Calculated properties

When NiCo2Fe9Mn3 in Cm is calculated with r²SCAN (remark: another spin order may be lower), the total spin moment is 40.17 μB/formula unit. When Ag3CoLa2Si4 in C222 is calculated with AM05 (remark: not the ground state), the total spin moment is 0.95 μB/formula unit. When Zr6Cu5Zn in Immm is calculated with r²SCAN, the total spin moment is 4.32 μB/formula unit. We ran r²SCAN on Eu4N2HBr in R-3m and found that its total spin moment is 28.0 μB/formula unit. When BaNa2CsH5 in C2 is calculated with r²SCAN, the total spin moment is 0.00 μB/formula unit. When BeY3I3 in P-31m is calculated with r²SCAN, the total spin moment is 0.76 μB/formula unit. We ran r²SCAN on MnGaIn in Amm2 (remark: another spin order may be lower) and found that its total spin moment is 3.17 μB/formula unit. We ran r2SCAN+U on Ni4ZnO8 in R-3m and found that its total spin moment is 0.00 μB/formula unit.